Simulation summary

| formula | space group | system | functional | remark | result | lab value |
|---|---|---|---|---|---|---|
| RhSeBr | P21/m | - | r2SCAN+rVV10 | - | in-plane electron mass 0.41 m₀; density-of-states mass of conduction electrons 0.81 m₀; effective density of states in the conduction band at 300 K 1.8e+19 per cm³; splitting between the lowest and second-lowest conduction bands 0.66 eV; effective mass of holes 1.3 m₀; in-plane hole effective mass 1.1 m₀ | - |
| CdCl2-type CoCl2 | - | - | LAK | - | heat of formation -1.2 eV per atom | formation enthalpy -313 kJ/mol (CdCl2 type) |
| In2S | C2/m | - | GGA-PBEsol | - | theoretical density 5.823 g/cm³; nearest-neighbor distance averaged over all atoms 2.669 Å; a-axis lattice constant 13.00 Å; lattice parameter b 3.844 Å; cell parameter along the c axis 6.129 Å; angle between the a and c axes of the conventional cell 103.0 ° | In2S (phase not stated): density 5.87 g/cm³ |
| orthorhombic Sc2MgIr3 | Cmmm | - | r²SCAN | - | heat of formation -0.9 eV per atom | - |
| monoclinic CoPdPt6Ge4 | Pm | - | GGA-PBEsol | - | electronic density of states near the Fermi level (within about 0.4 eV) 0.354 states/eV per atom | - |
| trigonal Ca3SeS2 | P-3m1 | F(Se), growth conditions most conducive to defect formation | r2SCAN with HSE06 band edges | - | E_f(q = +1, E_F = E_VBM) -1.95 eV; E_f(q = 0, E_F = E_VBM) 1.12 eV | - |
| triclinic ordered Si3.5Ge1.5C2 | P1 | N(C) (site 1 of 4), 1 in every 8 substituted | MACE-MPA-0 (machine-learned potential) | - | substitutional energy -1.1 eV | - |
| tetragonal LaCuSbO | P4/nmm | - | r²SCAN | - | DOS(E_F) (with SOC) 0.33 per eV per atom | - |
| orthorhombic La2Cu5Zn | Cmcm | - | r²SCAN | - | 3d-projected electron count per Zn site in the occupied bands 9.9; band center ε_3d − E_F of occupied Zn states -7.42 eV | - |
| MnPt2Zn8 | Immm | (010) surface, 7.0 Å film | GGA-PBEsol | not the ground state | electronic density of states near the Fermi level (within about 0.2 eV) 0.439 states/eV per atom; spin polarization around the Fermi energy -11.15 %; highest spin moment of any atom 3.563 Bohr magnetons | - |
| Rb2AgGaF6 | Fm-3m | - | r²SCAN | - | ΔE(VB1–VB2) 0.00 eV | - |
| Rb2VI4Br2 | C2/m | - | r2SCAN+U+rVV10 | - | magnetic moment at the V site 1.20 Bohr magnetons; magnetic moment at the I site -0.03 Bohr magnetons; magnetic moment at the Br site -0.08 Bohr magnetons | - |
| chalcopyrite AgGaS2 | - | Co(Ga) | r2SCAN with HSE06 band edges | - | zero-phonon transition energy for electron capture by the q = 0 defect 1.35 eV; lattice relaxation energy for electron capture by the 0 charge state 0.16 eV; PL peak position for radiative electron capture by the 0 charge state 1.19 eV; emission FWHM at 300 K for electron capture in charge state 0 0.22 eV | - |
| orthorhombic ordered Sn0.25Si0.75 | Pmmn | under uniaxial strain of -4.5% in the [010] direction | r²SCAN | - | mean atomic volume 23 Å^3/atom | - |
| monoclinic RbWO(P2O7) | P21/c | at T = 300 K | r2SCAN+U | - | lattice thermal conductivity along the b axis within a single 100 nm grain 0.78 W m-1 K-1 | - |
| monoclinic GeIrSe | P21 | N(Se), 2a site (0.34, 0.26, 0.94), most favorable growth conditions for the defect | r2SCAN with HSE06 band edges | further charges may be stable | E_f(q = 0, E_F = E_VBM) 3.69 eV; E_f(q = -1, E_F = E_VBM) 3.94 eV | - |
| Rb2BaZn2S4 | C2/m | - | LDA | doubtful: it includes the strain energy of another functional's geometry | heat of formation -1.3 eV per atom | - |
| orthorhombic MgSb | Pbca | - | r2SCAN+rVV10 | - | ratio of bulk modulus to shear modulus 2.02; longitudinal sound velocity v_L 4.09 km/s; transverse speed of sound 2.23 km/s; average sound speed v_avg 2.49 km/s; Debye temperature θ_D 248 K; lower limit of lattice thermal conductivity 0.53 W m-1 K-1 | - |
| cubic BaNbS3 | Pm-3m | - | r²SCAN | - | incompressibility 89 GPa | - |
| orthorhombic ordered In0.2Al0.8N | Imm2 | - | GGA-PBEsol | - | transverse sound velocity v_t of the polycrystalline aggregate 4.868 km/s; Θ_D (elastic) 717.9 K | - |
| Mg4ZnCdSe6 | C2/m | - | HSE | - | calculated E_gap 1.6 eV | - |
| NbPt2 | Immm | - | PBEsol + SOC | - | ⟨v_F²⟩^(1/2) 0.63 ×10⁶ m/s; ω_log 16 meV; coupling-weighted RMS phonon energy 18 meV; Eliashberg function moment 2∫ω α²F(ω) dω 130 meV²; phonon energy at 50% of the integrated e-ph coupling strength λ 17 meV; ħω_max 34 meV | - |
| orthorhombic ordered Hf0.5Zr0.5GaSn2 | Cmme | 2:2 superlattice | PET-OMAD-S (machine-learned potential) | - | mean atomic volume 21 Å^3/atom | - |
| rhombohedral Rb2ScInCl6 | R-3 | neutral V(Rb), 30-site supercell, all Δμ = 0 relative to the elemental phases | WC | doubtful: it includes the strain energy of another functional's geometry | E_form 4.7 eV | - |